First-principles data

Formula & Space group & Method & Result \\
\hline
tetragonal TaNb$_{4}$Zn & P4/mmm & r²SCAN & 11 component of the elastic stiffness tensor in Voigt notation 240 GPa; 12 component of the elastic stiffness tensor in Voigt notation 154 GPa; 13 component of the elastic stiffness tensor in Voigt notation 127 GPa; 33 component of the elastic stiffness tensor in Voigt notation 256 GPa; 44 component of the elastic stiffness tensor in Voigt notation 36.3 GPa; 66 component of the elastic stiffness tensor in Voigt notation 65.6 GPa \\
TeO2F2 & P4/mmm & r²SCAN+rVV10 & ab-plane effective electron mass 0.42 m_0; electron effective mass along c 0.94 m_0 \\
NaSr2IrO6 & P21/c & r²SCAN & magnetic moment per atom 0.00 Bohr magnetons per atom \\
triclinic NiMn$_{3}$Cr$_{2}$(PO$_{4}$)$_{6}$ & P1 & r²SCAN+U & number of electrons in occupied 3d states per Ni atom 8.2; nickel 3d band centre (filled states only, valence band top at zero) -2.67 eV; number of electrons in occupied 3d states per Mn atom 4.8; manganese 3d band centre (filled states only, valence band top at zero) -4.40 eV; number of electrons in occupied 3d states per Cr atom 4.0; chromium 3d band centre (filled states only, valence band top at zero) -3.46 eV \\